Computed values

[PBEsol] fluorite-type platinum dialuminide (space group Fm-3m), +2.4% biaxial strain in the (110) plane, other dimensions held: density of states within about 0.2 eV of the Fermi energy = 0.404 states/eV per atom, ⟨vF⟩ = 9.726 10⁵ m/s, Drude ħω_p (rms average over x, y and z) = 7.830 eV, ⟨ρλ⟩ (orientational average) = 8.394 10⁻¹⁶ Ω m², strain energy = 17.86 meV atom⁻¹, mean in-plane normal stress in the tension-positive convention = 6.574 GPa
[PBEsol] AgAuNa2S2 (space group C2/c): calculated bandgap energy = 2.03 eV
[DD-RSH-CAM with spin-orbit coupling] cubic perovskite cesium calcium fluoride: calculated difference between the lowest direct and fundamental band gaps (E_dir − Eg) in DD-RSH-CAM = 0.00 eV
[rigid-ion Morse (force field)] α-lithium aluminate (space group R-3m), +1% uniaxial strain along [0001], other dimensions held: lowest zone-centre optic mode frequency (negative when imaginary) = 280.6 1/cm